Simulation summary

When CaVSi2O6 in C2/c is calculated with r²SCAN+U, the V quadrupolar coupling constant CQ (absolute value) is 0.903 MHz, the highest V NQR frequency is 0.187 MHz, the principal component of the electric field gradient at the silicon site is -4.54 ×10²¹ V/m² and the (Vxx − Vyy)/Vzz at the Si site is 0.50.